Simulation summary

| Compound | Symmetry | System | Theory | Remark | Result | observed |
|---|---|---|---|---|---|---|
| Nb₆Mo₅Ga | Immm | - | r2SCAN | - | field gradient Vzz (Ga) 0.74 ×10²¹ V/m²; field gradient's asymmetry (Ga) 0.30; quadrupole coupling size (Ga) 3.05 MHz; highest NQR line (Ga) 1.55 MHz | - |
| Sc2NiRhAl4 | Amm2 | - | r2SCAN | - | electrons per atom (filled shells, Sc 3d) 1.8; band centre from the Fermi level (filled shells, Sc 3d) -1.99 eV; electrons per atom (filled shells, Ni 3d) 8.9; band centre from the Fermi level (filled shells, Ni 3d) -2.19 eV; electrons per atom (filled shells, Rh 4d) 8.5; band centre from the Fermi level (filled shells, Rh 4d) -3.04 eV | - |
| BaC₂O₄ | P1̄ | - | r2SCAN shifted to the HSE06 gap | - | refractive index at 589 nm (at 43° from a) 1.55; refractive index at 589 nm (at 48° from a) 1.69; refractive index at 589 nm (at 35° from b) 1.85 | - |
| AlₓGa₁₋ₓN (x = 0.5)/AlₓGa₁₋ₓN (x = 0.9375) on AlN(0001) | - | - | HSE06 + spin-orbit coupling | this method failed a lab check: barrier for holes | hole barrier from the first layer into the second 0.428 eV | - |
| AgGaSn₃ | C2/m | - | r2SCAN | - | electrons per atom (filled shells, Ag 4d) 9.7; band centre from the Fermi level (filled shells, Ag 4d) -5.41 eV; electrons per atom (filled shells, Ga 4s) 1.3; band centre from the Fermi level (filled shells, Ga 4s) -5.93 eV; electrons per atom (filled shells, Ga 4p) 2.0; band centre from the Fermi level (filled shells, Ga 4p) -3.83 eV | - |
| Ag₂ZnSiO₄ | Pc | +1% strain applied along the [001] axis | PET-MAD-S 1.6 (machine-learned potential) | - | lowest optical phonon at the zone centre (negative if imaginary) 39.99 cm⁻¹ | - |
| BaSr₈Au₄ | C2/m | - | r2SCAN | - | states at the Fermi level per eV per atom of its element (Ba 5d) 1.27; states at the Fermi level per eV per atom of its element (Sr 4d) 0.56; states at the Fermi level per eV per atom of its element (Au 5d) 0.021 | - |
| NiAuSb₂ | P3̄m1 | - | r2SCAN | - | computed band gap 0.0 eV | - |
| BaPt₂Sn₂ | P2₁/m | - | r2SCAN | - | resistivity times mean free path along worst axis 41.5 ×10⁻¹⁶ Ω m² | - |
| Fe₂P | P6̄2m | - | PBE | - | isotropic shear modulus 93.2 GPa; isotropic Young's modulus 245 GPa; isotropic Poisson's ratio 0.313; elastic constant C11 338 GPa; elastic constant C12 143 GPa; elastic constant C13 174 GPa | - |
| melt-quenched amorphous Hf₀.₉₃Pb₀.₀₇O₁.₉₃ | - | - | r2SCAN+rVV10 | a learned potential made the glass | harmonic heat capacity (100 K) 0.116 J/(g K); harmonic heat capacity (150 K) 0.169 J/(g K); harmonic heat capacity (200 K) 0.211 J/(g K); harmonic heat capacity (250 K) 0.242 J/(g K); harmonic heat capacity (300 K) 0.265 J/(g K); harmonic heat capacity (400 K) 0.294 J/(g K) | - |
| BiAlO₃ | Pna2₁ | NSP calculation | r2SCAN | - | density 5.77 g/cm³; cohesive energy 5.10 eV/atom | BiAlO3 (perovskite, R3c): density 8.201 g/cm³ (from unit-cell volume) |
| 8H-SiC | P63mc | C vacancy, site 2b at 1/3 2/3 0.22 | HSE06 | - | zero phonon line (hole capture at charge +1) 1.68 eV; relaxation energy (hole capture at charge +1) 0.63 eV; mean phonon energy (hole capture at charge +1) 66 meV; lower bound on the Huang Rhys factor (hole capture at charge +1) 9.5; classical barrier to nonradiative capture (hole capture at charge +1) 0.44 eV; emission peak if radiative (hole capture at charge +1) 1.05 eV | - |
| SrCeCuTe3 | Cmcm | - | r2SCAN+rVV10 | - | energy above hull 22 meV/atom; cohesive energy 4.41 eV/atom; density 6.00 g/cm³; formation energy with spin-orbit coupling -1.407 eV/atom | - |
| NaK2I3 | I4/mmm | - | HSE06 | - | computed band gap 4.7 eV | - |
| CuAuIn₂Se₄ | I4̄2m | - | HSE06 | - | computed band gap 0.2 eV | - |
| ScGeTe | P4/nmm | - | r2SCAN | - | states at the Fermi level per eV per atom of its element (Sc 3d) 0.57; states at the Fermi level per eV per atom of its element (Ge 4s) 0.043; states at the Fermi level per eV per atom of its element (Ge 4p) 0.47; states at the Fermi level per eV per atom of its element (Te 5s) 0.008; states at the Fermi level per eV per atom of its element (Te 5p) 0.30 | - |
| SrLa₂Te₄ | I4̄2d | - | r2SCAN+rVV10 | - | electron density of states mass 0.58 m_e; effective density of conduction states at 300 K 1.1e+19 per cm³; distance to the next conduction band 0.03 eV; hole mass 0.76 m_e; hole density of states mass 3.2 m_e; effective density of valence states at 300 K 1.4e+20 per cm³ | - |
| Mn₄CuAl₅ | P4/mmm | - | r2SCAN | - | magnetic moment 0.0 μB/atom | - |
| monoclinic HfO₂ | P2₁/c | pair made of a Ta-on-Hf substitution and a Ba-on-Hf substitution (Ta_Hf–Ba_Hf) | HSE06 | another spin is within 0.1 eV | net spin moment (charge -3) 2 μB | - |
| wurtzite-stannite Cu₂MnSiS₄ | - | (110) surface, terminated by MnS over CuS | r2SCAN | - | moment within spheres of topmost atoms (Mn) 4.14 μB | - |
| Ag₂CuSbSe₄ | I4̄2m | free holes | r2SCAN + spin-orbit coupling | The undoped crystal's own electrons and holes change the coefficient by 10 μV/K or more up to 10²⁰ per cm³ at 300 K, up to 10²¹ at 600 K and up to 10²¹ at 900 K, and the second set's often at heavier doping and lower temperature too. Those values hang on the overlap, and on giving electrons and holes the same relaxation time. r2SCAN can close a real gap | highest power factor over relaxation time (300 K) 7.6 ×10¹⁰ W/(m K² s); highest power factor over relaxation time (600 K) 20 ×10¹⁰ W/(m K² s); highest power factor over relaxation time (900 K) 24 ×10¹⁰ W/(m K² s) | - |
| Y₃In₂Al | Cmmm | - | r2SCAN | - | nearest neighbours (Y–Al) 3.14 Å; nearest neighbours (Y–In) 3.22 Å | - |
| MnPO₄ | P1̄ | - | r2SCAN+U | - | bulk over shear modulus 1.48; longitudinal sound speed 5.85 km/s; transverse sound speed 3.49 km/s; mean sound speed 3.86 km/s; Debye temperature 498 K; minimum lattice thermal conductivity 1.3 W/(m K) | - |
| ThAl₃ | Pm3̄m | - | r2SCAN | - | magnetic moment 0.0 μB/atom | - |
| YCu₉Si₂ | I4₁/amd | - | r2SCAN | - | magnetic moment 0.0 μB/atom | - |
| 1T-HfS₂ | P3̄m1 | (0001) surface, terminated by S over Hf | r2SCAN+rVV10 | - | cleavage energy 19.2 meV/Å²; tensile surface stress averaged over directions -0.1 N/m | - |
| monoclinic CuNb₂O₆ | - | - | r2SCAN | - | rms displacement at 298 K (O, a) 0.077 Å; rms displacement at 298 K (O, b) 0.081 Å; rms displacement at 298 K (O, c) 0.084 Å | - |
| MnFeSi2 | P21 | (100) surface | RPBE | - | adsorption energy of whole N2 in RPBE -0.60 eV | - |
| Mg₂GeO₄(110) [Fd3̄m] grown on ScAlN₂(010) [Pmc2₁] [wurtzite (10-10)], fit 2 | - | - | r2SCAN+rVV10 | - | work of separation 1.94 J/m²; shortest distance across 1.95 Å; interface dipole 0.303 eV | - |
| In₄GaP₄As | I4̄m2 | (100) surface, slab thickness = 8.2 Å | r2SCAN | - | surface ionization energy 5.3 eV | - |
| Y₂GaAl₄Si | Amm2 | biaxially strained by -1.5% in the (001) plane | OFR2 | - | density of states within about 0.2 eV of the Fermi level 0.218 states/eV per atom | - |